Computed values

We ran r2SCAN on YAg₂Au₄Al (space group No. 166) and found that its energy above the convex hull is 93 meV atom⁻¹, its cohesive energy (E_coh) is 3.81 eV atom⁻¹, its density of states at the Fermi level is 0.26 per eV per atom, its bare Sommerfeld coefficient is 4.96 mJ/(mol K²), its calculated density is 12.61 g/cm³ and its ΔH_f (incl. SOC) is -0.418 eV atom⁻¹. We ran r2SCAN on Ti₅MoNi₄ (space group No. 123) and found that its energy above the convex hull is 54 meV atom⁻¹, its cohesive energy (E_coh) is 5.06 eV atom⁻¹, its density of states at the Fermi level is 0.90 per eV per atom, its bare Sommerfeld coefficient is 21.1 mJ/(mol K²) and its calculated density is 6.82 g/cm³. When NiPtF₆ (space group No. 148) is calculated with r2SCAN+U, quasi-harmonic to first order, at constant pressure, with the electrons' part, if any, the C_P (r²SCAN+U, T = 300 K) is 163.2 J/(mol K). We ran r2SCAN on SrCa₂YPd (space group No. 123) and found that its energy above the convex hull is 97 meV atom⁻¹, its cohesive energy (E_coh) is 3.11 eV atom⁻¹, its density of states at the Fermi level is 0.61 per eV per atom, its bare Sommerfeld coefficient is 7.15 mJ/(mol K²) and its calculated density is 3.29 g/cm³. When A15 V₃Al is calculated with PBEsol+DMFT, the γ is 32.164 mJ/(mol K²). When the (001) surface plane of TaRh₂ (space group No. 63) (7.8 Å film) is calculated with PBEsol+DMFT, the γ is 5.103 mJ/(mol K²). We ran PBEsol+DMFT on Hf₂TiNi₂ (space group No. 71) and found that its γ is 13.235 mJ/(mol K²). When ordered Ga₁.₇₅Al₀.₂₅O₃ (space group No. 2) is calculated with r2SCAN, the vibrational entropy S_vib at T = 50 K is 3.0 J/(mol K), the vibrational entropy S_vib at T = 100 K is 16.0 J/(mol K), the vibrational entropy S_vib at T = 200 K is 49.5 J/(mol K), the vibrational entropy S_vib at T = 298 K is 81.0 J/(mol K), the vibrational entropy S_vib at T = 600 K is 153.5 J/(mol K) and the vibrational entropy S_vib at T = 1000 K is 213.5 J/(mol K). We ran PBEsol+DMFT on Ca₃CoC₄ (space group No. 12) (-0.5% biaxial strain in the (100) plane) and found that its γ is 17.840 mJ/(mol K²). We ran r2SCAN on Zn₃Sn₂O₇ (space group No. 36) and found that its C_v(50 K) is 38 J/(mol K), its C_v(100 K) is 101 J/(mol K), its C_v(200 K) is 187 J/(mol K), its C_v(298 K) is 233 J/(mol K), its C_v(600 K) is 280 J/(mol K) and its C_v(1000 K) is 292 J/(mol K). We ran PBEsol+DMFT on the (110) surface plane of MgNi₂Sb (space group No. 225) (4.3 Å film) and found that its γ is 4.428 mJ/(mol K²). We ran r2SCAN on TbRh₂Ge₂ (space group No. 139) and found that its C_v(50 K) is 37.5 J/(mol K), its C_v(100 K) is 80.0 J/(mol K), its C_v(200 K) is 109.5 J/(mol K), its C_v(298 K) is 117.5 J/(mol K), its C_v(600 K) is 123.0 J/(mol K) and its C_v(1000 K) is 124.0 J/(mol K). We ran PBEsol+DMFT on TiTaFeCo (space group No. 216) (-1% biaxial strain in the (001) plane) and found that its γ is 21.116 mJ/(mol K²). When Ba₃Al₂Sn₃ (space group No. 63) is calculated with r2SCAN, the energy above the convex hull is 35 meV atom⁻¹, the cohesive energy (E_coh) is 3.49 eV atom⁻¹, the density of states at the Fermi level is 0.26 per eV per atom, the bare Sommerfeld coefficient is 4.88 mJ/(mol K²), the calculated density is 5.15 g/cm³ and the ΔH_f (incl. SOC) is -0.611 eV atom⁻¹. We ran PBEsol+DMFT on CaNiCN (space group No. 129) and found that its γ is 2.616 mJ/(mol K²). When CaPdIn (space group No. 189) is calculated with r2SCAN, the energy above the convex hull is 23 meV atom⁻¹, the cohesive energy (E_coh) is 3.61 eV atom⁻¹, the density of states at the Fermi level is 0.59 per eV per atom, the bare Sommerfeld coefficient is 4.20 mJ/(mol K²) and the calculated density is 6.42 g/cm³. We ran r2SCAN on ordered W₀.₂₅Mo₀.₇₅ (space group No. 225) and found that its vibrational entropy S_vib at T = 50 K is 1.4 J/(mol K), its vibrational entropy S_vib at T = 100 K is 7.6 J/(mol K), its vibrational entropy S_vib at T = 200 K is 20.1 J/(mol K), its vibrational entropy S_vib at T = 298 K is 29.0 J/(mol K), its vibrational entropy S_vib at T = 600 K is 45.8 J/(mol K) and its vibrational entropy S_vib at T = 1000 K is 58.4 J/(mol K). When BaZn2Al5 (space group Immm) is calculated with r2SCAN, the energy above the convex hull is 33 meV atom⁻¹, the cohesive energy (E_coh) is 3.04 eV atom⁻¹, the density of states at the Fermi level is 0.24 per eV per atom, the bare Sommerfeld coefficient is 4.56 mJ/(mol K²) and the calculated density is 4.19 g/cm³. We ran r2SCAN on LaCuAgSi₂ (space group No. 119) and found that its energy above the convex hull is 35 meV atom⁻¹, its cohesive energy (E_coh) is 4.52 eV atom⁻¹, its density of states at the Fermi level is 0.27 per eV per atom, its bare Sommerfeld coefficient is 3.15 mJ/(mol K²) and its calculated density is 6.60 g/cm³. We ran PBEsol+DMFT on Co₂IrNi₃Ga₂ (space group No. 115) and found that its γ is 72.240 mJ/(mol K²). We ran PBEsol+DMFT on RuPtGaAl (space group No. 216) and found that its γ is 3.460 mJ/(mol K²). We ran r2SCAN on a-Al₁₄W₄₈Zr₃₈ (remark: a learned potential made the glass) and found that its density of states at the Fermi level is 0.78 per eV per atom and its band-structure Sommerfeld coefficient γ_band is 2.2 ×10⁻⁴ k_B/K per atom. We ran r2SCAN+rVV10 on amorphous Ge19Te81 (remark: a learned potential made the glass) and found that its vibrational entropy at 300 K is 5.95 k_B per atom and its zero-point energy (ZPE) is 18.5 meV atom⁻¹. When SrV₄O₁₀ (space group No. 2) is calculated with r2SCAN+U, the C_v(50 K) is 36 J/(mol K), the C_v(100 K) is 108 J/(mol K), the C_v(200 K) is 214 J/(mol K), the C_v(298 K) is 273 J/(mol K), the C_v(600 K) is 340 J/(mol K) and the C_v(1000 K) is 362 J/(mol K).